DFT results

(0001) ErHCl surface (space group R-3m, No. 166), Cl termination above Er by r2SCAN+rVV10 -> surface energy per unit area 0.12 J/m2
GeSi6C (space group R3m, No. 160) by SevenNet-0 (machine-learned potential) -> mean atomic volume 18.2 Å^3/atom
Y4SnTe3 (space group Cmmm, No. 65) by r2SCAN+rVV10 -> reflectance at 450 nm 30 %, reflectance at 550 nm 34 %, reflectance at 633 nm 32 %, reflectance at 650 nm 32 %
ErIr3B2 (space group P6/mmm, No. 191) by r²SCAN -> Drude plasma frequency 4.40 eV, r.m.s. Fermi speed 5.78 ×10⁵ m/s, ρλ 15.7 ×10⁻¹⁶ Ω m², ωp,min 3.31 eV, Drude plasma energy (maximum over directions) 6.01 eV, resistivity × MFP along the best axis 8.86 ×10⁻¹⁶ Ω m²
Li3YIn2S6 (space group C2/m, No. 12) by HSE06+D3 -> magnetization M 0.00 μB/atom
Sc2RhAl (space group F-43m, No. 216) by r²SCAN -> electron effective mass m* 1.60 m_e
Mg4Ir3Cu (space group I4/mmm) by r²SCAN -> G 60.8 GPa, E-modulus 158 GPa, Poisson's ratio ν 0.30, volumetric mass density 10.4 g/cc, bulk modulus (K) 135 GPa, elastic anisotropy (universal index) 1.7
CsPdAlF6 (space group Pnma, No. 62), T = 300 K by r²SCAN -> a-axis lattice thermal conductivity 0.93 W/mK, b-axis lattice thermal conductivity 1.8 W/mK, κL,c 0.85 W/mK
TiSi2C3 (space group Imm2, No. 44), aluminum at the silicon position, on 1 of 10 sublattice sites by LAK (remark: doubtful: it includes the strain energy of another functional's geometry) -> substitution energy E_sub 1.57 eV
BiNb6Te8 (space group P-3) by r²SCAN -> magnetization M 0.00 μB/atom
CaAgSbTe3 (space group P21/m, No. 11), calcium vacancy, at the chemical potential limit most favorable to the defect by r2SCAN+rVV10 with HSE06 band edges -> charge-state 0 formation energy (EF at the VB maximum) 0.87 eV, charge-state -1 formation energy (EF at the VB maximum) 0.88 eV, charge-state -2 formation energy (EF at the VB maximum) 0.89 eV
CrI2Cl (space group C2/m, No. 12) by r2SCAN+U+rVV10 -> effective mass of electrons at an angle of 14° to the crystallographic c axis 0.99 m_e, electron effective mass along b 3.9 m_e, effective mass of conduction electrons along a direction inclined 14° to the reciprocal lattice vector a* 4.9 m_e
ScRuIn2 (space group Cmcm, No. 63) by r²SCAN -> In 5p electron count per atom (filled states) 2.2, centre of gravity of the occupied In 5p states with respect to the Fermi energy -3.11 eV
RbNaMgTe2 (space group I-4m2) by r2SCAN+rVV10 -> calculated minimum direct band gap 2.53 eV, calculated SOC-corrected band gap 2.28 eV
Ba2Ni7F18 (space group P-1, No. 2) by r2SCAN+U -> electric field gradient Vzz at Ba 2.26 ×10²¹ V/m², quadrupole asymmetry parameter for barium 0.96, abs(CQ) for Ba 12.9 MHz, highest Ba NQR frequency 7.35 MHz
NiPSe (space group P21/c, No. 14) by r²SCAN -> mean atomic volume 15.9 Å^3/atom